{"compound": "K4HgAs2", "space_group": "R-3m, #166", "system": "300 K", "method": "r²SCAN+rVV10", "cubic anharmonic force as a percentage of the harmonic force at classical thermal displacements": 28, "% of heat-carrying phonon scattering from 4ph processes": 10, "coherences' conductivity κC as a percentage of total lattice thermal conductivity": 9}
{"compound": "Sr2NbWN5", "space_group": "Cmc21, #36", "system": "600 K", "method": "DFT-r2SCAN", "cubic anharmonic force as a percentage of the harmonic force at classical thermal displacements": 21, "% of heat-carrying phonon scattering from 4ph processes": 11, "coherences' conductivity κC as a percentage of total lattice thermal conductivity": 17}